First-principles data

| crystal | space group | theory | energy separation to the next valence band of the same spin [eV] |
|---|---|---|---|
| BaInF6 | P2/c | r2SCAN meta-GGA | 0.00 |
| NiS3O9 | Cc | r2SCAN+U | 0.11 |